Simulation summary

CoCl2 (Fm-3m)
functional: r2SCAN+SOC
remark: not the ground state
net moment: 3.00 μB/formula unit

chalcopyrite AgFeSe2 (I-42d)
functional: RPBE
remark: in its own antiferromagnetic order
net moment: 0.00 μB/formula unit